Computed values

LaAuAs [P3m1] by PBEsol → resistivity times mean free path, ρλ (mean over directions) 16.30 10⁻¹⁶ Ω m², resistivity times mean free path, ρλ (in the basal plane) 18.43 10⁻¹⁶ Ω m², resistivity times mean free path, ρλ (along c) 13.24 10⁻¹⁶ Ω m², Poisson's ratio (Hill average) 0.297, longitudinal speed of sound in a polycrystal 3.853 km/s, transverse speed of sound in a polycrystal 2.071 km/s